DFT results

1. CuRhBaSb2 (No. 129): r²SCAN 450 nm reflectance 30 %, 550 nm reflectance 32 %, 633 nm reflectance 41 %, 650 nm reflectance 42 %
2. ordered In0.5Al0.5P (No. 115), phosphorus on the indium site: r²SCAN with HSE06 band edges zero-phonon energy for hole capture at a centre of charge 0 1.30 eV, lattice relaxation energy for hole capture by the 0 charge state 0.20 eV, mean energy of the phonons coupled to hole capture by a centre of charge 0 36 meV, lower-bound estimate of the Huang–Rhys parameter S for hole trapping in charge state 0 5.5, classical barrier ΔE_b for non-radiative hole capture in the 0 charge state 1.51 eV, emission peak energy for radiative hole capture in charge state 0 1.10 eV
3. KMnBr3 (Pnma): r²SCAN+U+rVV10 Pugh's ratio B/G 1.91, P-wave velocity V_P 3.26 km/s, v_t 1.81 km/s, mean sound speed 2.01 km/s, θ_D 197 K, κ_min 0.41 W/m·K
4. Au2CaBaP2 (No. 164): DFT-LDA lowest zone-center optical phonon frequency (negative if imaginary) 65.54 cm^-1